MACE-MPA-0 (machine-learned potential) gives the yttrium scandium oxide YSc3O6 (R3) a unit cell volume (hexagonal axes) of 378.5 Å³ and a number of atoms in the cell of 30.
DFT-r2SCAN gives the yttrium niobium germanide YNbGe (P4/nmm) a volume of the conventional unit cell of 127.3 Å³ and a number of formula units Z of 2.
DFT-r2SCAN gives MgPb2Sn3Te5Se (Cm) a unit-cell volume (Z = 2) of 770.2 Å³.
DFT-r2SCAN gives the cesium rhodium oxide Cs4RhO4 (C2/m) a unit cell volume of 443.7 Å³ and a number of atoms in the cell of 18.
DFT-r2SCAN gives the calcium iridium aluminum silicide Ca2Ir4AlSi3 (P-4m2) a unit cell volume of 169.3 Å³, a number of atoms in the cell of 10 and a volume per atom of 16.93 Å³.
DFT-r2SCAN predicts that TaVSi2P2 (P4mm) has a unit cell volume (6 atoms) of 84.95 Å³.
PET-MAD-S 1.6+D3(BJ) (machine-learned potential) gives Ga4P2AsSb (I-4) a unit cell volume of 358.8 Å³, a number of formula units Z of 2 and a volume per atom of 22.43 Å³.
PET-OMAD-S (machine-learned potential) predicts that the scandium indium aluminum nitride ScInAlN3 (I4mm) has a unit cell volume of 130.2 Å³ and a number of formula units Z of 2.
DFT-r2SCAN predicts that LiLa3Rh8 intermetallic (R3m) has a unit cell volume (hexagonal axes) of 650.5 Å³ and a number of atoms in the cell of 36.
DFT-r2SCAN predicts that Y4Co4InGa intermetallic (C2/m) has a unit cell volume (20 atoms) of 388.8 Å³.
PET-OMat-S (machine-learned potential) gives K4AgAu3Zr2S8 (C2) a cell volume V of 963.7 Å³ and a number of atoms in the cell of 36.
DFT-r2SCAN gives Cs2ZrAs2O8 (Pnma) a cell volume V of 1112 Å³, a number of atoms in the cell of 52 and a volume per atom of 21.39 Å³.
rev-vdW-DF2 gives the magnesium selenide MgSe2 (P63/mmc) (remark: doubtful: the cell's symmetry or starting geometry may have kept it from a lower structure) a cell volume (6 atoms) of 135.9 Å³.
DFT-PBE predicts that the lanthanum zinc silicide LaZnSi (P63/mmc) has a cell volume V (6 atoms) of 135.5 Å³.
r2SCAN+D3(BJ) predicts that LaClAt2 (R3m) has a volume of the unit cell (hexagonal axes, 12 atoms) of 474.9 Å³.
MACE-MPA-0 (machine-learned potential) gives AgGaSeS (I212121) a cell volume V of 383.2 Å³ and a number of atoms in the cell of 16.
DFT-r2SCAN gives CaCuSF (P4/nmm) a unit cell volume of 119.7 Å³ and a number of formula units Z of 2.
DFT-PBEsol gives CGe2Si5 (Pmm2) a unit cell volume (Z = 1) of 141.8 Å³.
DFT (LDA) gives IrPtCu intermetallic (P4/nmm) a cell volume V of 79.08 Å³ and a number of atoms in the cell of 6.
SevenNet-0 (machine-learned potential) gives the niobium tantalum oxide Nb3TaO8 (Cmmm) a unit cell volume of 293.4 Å³ and a number of formula units Z of 2.
DFT-HSE06 gives PtZr3S6Se2 (R-3m) a unit-cell volume (hexagonal axes) of 839.5 Å³, a number of atoms in the cell of 36 and a volume per atom of 23.32 Å³.
PET-OMat-S (machine-learned potential) gives LiBeP (P-6m2) (remark: doubtful: it relaxed to a cell whose proportions differ from the given one's by over 8%) a unit cell volume of 35.95 Å³ and a number of atoms in the cell of 3.
DFT-PBE predicts that the hafnium zirconium vanadium nitride HfZrVN3 (P3m1) (remark: doubtful) has a volume of the conventional unit cell of 65.46 Å³ and a number of atoms in the cell of 6.
DFT-PBEsol gives Ta8Zn intermetallic (I4/mmm) a volume of the conventional unit cell (Z = 2) of 312.2 Å³ and a volume per atom of 17.35 Å³.
DFT-r2SCAN predicts that Y2AuAl intermetallic (Amm2) has a cell volume V of 194.7 Å³, a number of atoms in the cell of 8 and a volume per atom of 24.34 Å³.
DFT-r2SCAN predicts that CuGaMoO5 (Pbcn) has a volume of the conventional unit cell (Z = 8) of 714.9 Å³.
AM05 predicts that V2Co3 intermetallic (I4/mmm) has a unit cell volume of 110.4 Å³ and a number of atoms in the cell of 10.
PET-MAD-S 1.6 (machine-learned potential) predicts that metallic silver (Ag) (C2/m) has a unit-cell volume (2 atoms) of 34.92 Å³.
DFT-r2SCAN predicts that CsSrF3 (Pm-3m) has a volume of the conventional unit cell of 108.9 Å³, a number of formula units Z of 1 and a volume per atom of 21.79 Å³.
DFT (LDA) gives CuPt-ordered InGaP2 (R3m) a conventional cell volume (hexagonal axes) of 269.8 Å³, a number of formula units Z of 3 and a volume per atom of 22.48 Å³.
DFT-r2SCAN predicts that YMoAlC (F-43m) has a volume of the unit cell of 1081 Å³, a number of formula units Z of 16 and a volume per atom of 16.89 Å³.
MACE-MPA-0 (machine-learned potential) gives the magnesium tin zinc oxide Mg2SnZnO4 (P2/m) a unit cell volume (8 atoms) of 93.74 Å³.